Simulation summary

CaCo2Sn7 (I4/mmm); PBEsol+DMFT; Sommerfeld coefficient γ: 13.01 mJ/(mol K²)
Co4VHf3 (P4/mmm, #123); PBEsol+DMFT; Sommerfeld coefficient γ: 42.448 mJ/(mol K²)
Co2RuMgC (P4/mmm, #123); PBEsol+DMFT; Sommerfeld coefficient γ: 28.995 mJ/(mol K²)
Ir2Rh (I4/mmm), (001) surface, 11.4 Å film; PBEsol+DMFT; Sommerfeld coefficient γ: 8.025 mJ/(mol K²)